{"formula": "Sr3La3Si4", "sg": "Amm2", "xc": "DFT (r2SCAN)", "mean atomic volume [Å3/atom]": 29.8}